Within r²SCAN+rVV10, BiScO2 (R-3) is found to have a magnetic moment of 0.00 μB/formula unit.
Within DFT-PBEsol, trigonal VS2 (P-3m1) is found to have a total moment μ_tot of 0.00 μB per formula unit.
Ti3AlP4 (P63/mmc) was studied in r²SCAN+rVV10, where its magnetic moment equals 0.00 μB/formula unit.
trigonal ZrCrSb2 (P-3m1) was studied in DFT-PBEsol (remark: not the ground state), where its net moment per formula unit equals 2.91 μB.